As2BaMg (I4/mmm, #139) by r2SCAN+rVV10 -> interband contribution to ε2 at 0.5 eV 12, interband contribution to ε2 at 0.75 eV 6.2, interband contribution to ε2 at 1 eV 2.0, interband contribution to ε2 at 1.25 eV 1.3, interband contribution to ε2 at 1.5 eV 1.1, interband contribution to ε2 at 2 eV 1.1
SrTcPH (P4/nmm) by r²SCAN -> calculated band-gap energy 0.00 eV